At the Stillinger-Weber (force field) level, zinc-blende ZnSe (F-43m) shows a conventional cell volume (8 atoms) of 182.2 Å³ and a volume per atom of 22.77 Å³.
According to DFT-r2SCAN, TbIrIn5 (P4/mmm) has a cell volume (Z = 1) of 160.3 Å³.
At the PET-OMAD-S (machine-learned potential) level, Ca2AuAs (Fm-3m) shows a conventional cell volume (Z = 4) of 365.3 Å³ and a volume per atom of 22.83 Å³.
According to WC, NbN (P63mc) has a cell volume of 51.76 Å³, a number of formula units Z of 2 and a volume per atom of 12.94 Å³.
According to MS-B86bl, TiCuSi2 (P4/nmm) has a unit-cell volume (8 atoms) of 109.1 Å³ and a volume per atom of 13.64 Å³.
According to PET-MAD-S 1.6 (machine-learned potential), In2GaAsSb2 (P-4m2) has a conventional cell volume of 368.4 Å³ and a number of formula units Z of 2.
According to DFT-r2SCAN, CaCu5-type YFe5 (P6/mmm) has a unit cell volume (6 atoms) of 89.64 Å³.
At the DFT-PBEsol level, CrRuFeGa (F-43m) shows a unit cell volume (16 atoms) of 194.8 Å³.
At the PET-OMAD-S+D3(BJ) (machine-learned potential) level, WSCl4 (P-1) shows a cell volume V (Z = 2) of 277.0 Å³.
At the DFT-PBEsol level, ScRuC2 (P4/nmm) shows a unit cell volume of 91.95 Å³, a number of formula units Z of 2 and a volume per atom of 11.49 Å³.
According to r²SCAN+rVV10, BaYCuTe3 (Cmcm) has a unit cell volume (24 atoms) of 740.6 Å³.
At the DFT-PBEsol level, SrCaIrRh3 (R3m) shows a unit cell volume (hexagonal axes, 18 atoms) of 324.7 Å³ and a volume per atom of 18.04 Å³.
At the DFT-r2SCAN level, MgNb18Ga11 (C2) shows a conventional cell volume of 1013 Å³ and a number of atoms in the cell of 60.
According to rVV10, VMoS4 (C2/m) has a volume of the conventional unit cell (24 atoms) of 428.9 Å³ and a volume per atom of 17.87 Å³.
According to DFT-r2SCAN, LiTi6N8 (Fm-3m) has a volume of the conventional unit cell of 574.2 Å³ and a number of atoms in the cell of 60.
According to PET-OMat-S (machine-learned potential), Sr2Cu2HfSe5 (C2/m) has a unit-cell volume (Z = 2) of 472.8 Å³.